DFT results

formula & space group & system & functional & theoretical band gap [eV] \\
\hline
orthorhombic SiS2 & Ibam & -1.5% uniaxial strain along [100], other dimensions held & r²SCAN+D3(BJ) & 3.10 \\